First-principles data

We ran r²SCANh, of the electrons alone, at long wavelengths on F6Na2O16SiW4Zn4 (C2/m) and found that its refr. index is 1.886 and its birefringence Δn is 0.280.
We ran r²SCAN+rVV10 and r²SCAN on BaCaMgPSb (Cmc21) and found that its Fröhlich α (electrons) is 0.888, its electron polaron binding energy is 23 meV, its electron polaron effective mass is 0.42 m_0, its valence-band Fröhlich constant is 1.15, its Eb (hole polaron) is 29 meV and its hole-polaron mass m_pol is 0.74 m_0.
We ran HSE06 on AlN (R3m) and found that its calculated largest gap near EF is 5.103 eV and its calculated electronic gap between occupied and empty levels is 5.103 eV. Experiment gives AlN (hexagonal, P63mc) a band gap of 6.0 eV.
We ran HSE06 on the (Si_Ga–Al_Ga) defect complex in beta-Ga2O3 and found that its association energy (Fermi level at the host's own trapped hole's level, energy released on pairing) is 0.00 eV, its association energy (Fermi energy at mid-gap, energy released on pairing) is 0.00 eV, its association energy (Fermi energy at the conduction band edge, energy released on pairing) is 0.00 eV and its association energy (neutral pair from neutral constituents, energy released on pairing) is 0.00 eV.
When RhTi2 (I4/mmm) is calculated with r2SCAN, the ħΩ_p is 4.0 eV, the rms Fermi velocity is 0.49 ×10⁶ m/s, the electron–phonon coupling-weighted log-average phonon energy ħω_log is 25 meV, the Allen–Dynes root-mean-square phonon frequency ω2 is 28 meV, the EPC constant λ × second moment of the phonon energy ⟨ω²⟩ is 130 meV² and the phonon energy ħω where cumulative λ(ω) reaches λ/2 is 27 meV.
We ran r2SCAN on HfRhSc (P4/nmm) and found that its ωp is 3.62 eV, its rms electron group velocity at EF is 4.02 ×10⁵ m/s, its interconnect figure of merit ρλ is 16.1 ×10⁻¹⁶ Ω m², its lowest free-carrier plasma energy is 2.72 eV, its maximum plasma frequency is 3.99 eV and its ρλ product along the best axis is 13.3 ×10⁻¹⁶ Ω m².
When MoO12Y6 (R-3) is calculated with r2SCAN, the elastic shear modulus is 71 GPa and the elastic modulus (E) is 185 GPa.
When the Mössbauer hyperfine parameters of 193Ir in FeGe2IrY (I-4m2) is calculated with r2SCAN, the Ir isomer shift relative to Ir metal is -0.30 mm/s.
We ran r²SCAN+U+rVV10 on CdCl6In2Mn (R-3) and found that its effective mass of electrons is 0.54 m_0.
We ran r²SCAN+U shifted to the HSE06 gap on F7Li4Ti (Imm2) and found that its long-wavelength refractive index is 1.38, its high-frequency dielectric constant is 1.90, its refractive index at a wavelength of 589 nm is 1.38, its Δn (long-wavelength limit) is 0.007, its optical anisotropy Δn (589 nm) is 0.008 and its Vd is 77.
When AgLaPdY (F-43m) is calculated with r2SCAN, the unscreened Drude ħω_p is 4.70 eV, the first (lowest) plasmon energy is 5.24 eV, the solar-weighted absorptance of an optically thick sample is 42 %, the light transmittance τv of a 10 nm layer is 40 % and the avg. Im ε_inter for λ from 800 to 2500 nm is 22.
We ran r²SCAN+rVV10 on HgSe (Pnma) and found that its energy above the convex hull is 46 meV atom⁻¹, its atomisation energy per atom is 1.93 eV/atom, its D_calc is 8.48 g/cm³ and its formation energy per atom including spin-orbit coupling is -0.219 eV/atom. Experimentally, HgSe (F-43m) has a cohesive energy of 1.82 eV per atom (298 K). Experimentally, HgSe (tiemannite, F-43m) has a density of 8.24 g/cm³ (calculated from X-ray cell). Experimentally, HgSe (α, F-43m) has a formation enthalpy of -57.011 kJ/mol (298 K).
We ran r2SCAN on O8Pb3Sr2 (C2/m) and found that its DOS effective mass md* of the conduction band is 0.38 m_0, its conduction band effective density of states Nc at 300 K is 5.9e+18 cm^-3, its energy separation to the next conduction band is 2.38 eV, its mh* is 6.3 m_0, its DOS effective mass m*_DOS (holes) is 15 m_0 and its effective density of states in the valence band at 300 K is 1.4e+21 cm^-3.
When B3O10SmYb4 (Cm) is calculated with r2SCAN, the dNN(B–O) is 1.38 Å, the dNN(Sm–O) is 2.29 Å and the dNN(Yb–O) is 2.29 Å.
We ran r2SCAN on CuInZn (F-43m) (constrained to the PtZnIn lattice) and found that its D(E) averaged from about 0.2 eV below to about 0.2 eV above EF is 0.341 states/eV per atom, its mean Fermi speed is 12.60 10⁵ m/s, its polarization-averaged intraband plasma energy is 8.671 eV and its ⟨ρλ⟩ (orientational average) is 8.531 10⁻¹⁶ Ω m².
We ran r2SCAN on orthorhombic BaS3V (Cmc21) and found that its 5p orbital population per Ba atom (occupied states) is 6.0, its occupied Ba 5p band center relative to the valence band maximum is -13.13 eV, its 3d orbital population per V atom (occupied states) is 3.7, its occupied V 3d band center relative to the valence band maximum is -2.63 eV, its 3p orbital population per S atom (occupied states) is 4.8 and its occupied S 3p band center relative to the valence band maximum is -2.88 eV.
We ran r²SCAN+rVV10 on the (0001) As4SiTe7 surface (P-3m1) and found that its γ_surf is 0.2 J m⁻².
We ran r²SCAN+rVV10 with HSE06 band edges on cubic Rb2PtCl6 (111) with an orthorhombic BaH2 (001) overlayer and found that its band offset VBM(film) − VBM(substrate) is 2.23 eV and its band offset CBM(film) − CBM(substrate) is 3.09 eV.
We ran r2SCAN on filled beta-manganese Co2Mo3N and found that its Co local moment is 1.65 μB.
When CdPb6Te7 (I4/mmm) is calculated with HSE06, the calculated minimum direct energy gap is 1.267 eV.
When BiBrSr4Te2 (I4/mmm) is calculated with r²SCAN+rVV10, the principal component of the electric field gradient at the bismuth site is -10.9 ×10²¹ V/m², the quadrupole asymmetry parameter for bismuth is 0.00, the absolute value of the nuclear quadrupole coupling constant of bismuth is 111 MHz, the Bi NQR frequency ν_NQR (highest line) is 18.5 MHz, the principal component of the electric field gradient at the tellurium site is 1.36 ×10²¹ V/m² and the quadrupole asymmetry parameter for tellurium is 0.00.
When SSb4Sc5 (Immm) (-2.4% [010] uniaxial strain, lateral dimensions fixed) is calculated with r2SCAN, the ⟨dNN⟩ is 2.804 Å, the shortest center-to-vertex distance in the Sb coordination polyhedron is 2.834 Å and the longest Sb–neighbour distance in the first coordination sphere is 2.948 Å.
When BaCaSr2Zn (P4/mmm) is calculated with PBEsol (remark: doubtful), the polarization-averaged intraband plasma energy is 2.265 eV and the ⟨ρλ⟩ (orientational average) is 27.52 10⁻¹⁶ Ω m².
We ran r2SCAN on Er2Si4Ti3 (P41212) and found that its average Bader charge of Er is 1.46 e, its average Bader charge of Ti is 1.21 e and its average Bader charge of Si is -1.63 e.
We ran PBEsol on TaRuAl (P-62m) and found that its E_f is -0.4 eV/atom.
When Ga3Mg5 (Fmmm) is calculated with r2SCAN, the interband part of Im ε(ω) at a photon energy of 3 eV is 8.7 and the interband part of Im ε(ω) at a photon energy of 5 eV is 1.5.
When electrons as charge carriers in zincblende AlP is calculated with PBEsol on HSE06 bands (remark: The power factor isn't converged with the carriers' mesh of wavevectors), the maximum phonon energy is 61 meV.
We ran r2SCAN on BGaLaRh3 (Cmcm) and found that its principal component of the electric field gradient at the lanthanum site is 3.81 ×10²¹ V/m², its quadrupole asymmetry parameter for lanthanum is 0.40, its absolute value of the nuclear quadrupole coupling constant of lanthanum is 19.0 MHz, its La NQR frequency ν_NQR (highest line) is 4.00 MHz, its principal component of the electric field gradient at the gallium site is -9.23 ×10²¹ V/m² and its quadrupole asymmetry parameter for gallium is 0.05.
When interstitial Be in ZnBe2Se3 (Cc) is calculated with r²SCAN with HSE06 band edges (remark: further charges may be stable), the trap level Et − Ev (2+/+) is 2.47 eV, the trap depth Ec − Et (2+/+) is 1.07 eV, the trap level Et − Ev (+/−) is 2.69 eV, the trap depth Ec − Et (+/−) is 0.84 eV, the trap level Et − Ev (−/2−) is 2.77 eV and the trap depth Ec − Et (−/2−) is 0.77 eV.
We ran r²SCAN+rVV10 and r²SCAN on ordered Mg0.2Cd0.8Te (R3m) (remark: signs depend on the cell's orientation) and found that its piezoelectric modulus d15 is 2.5 pC/N, its piezoelectric modulus d22 is 2.3 pC/N, its piezoelectric modulus d31 is 1.6 pC/N and its piezoelectric modulus d33 is -3.4 pC/N.
When AgBiPtS3 (P212121) is calculated with r2SCAN, the occupied Pt 5d band center relative to the valence band maximum is -3.20 eV, the 3p orbital population per S atom (occupied states) is 4.6 and the occupied S 3p band center relative to the valence band maximum is -3.54 eV.
We ran r2SCAN on AgFe2N3Sr2 (C2/c) and found that its mean atomic volume is 16 A^3/atom.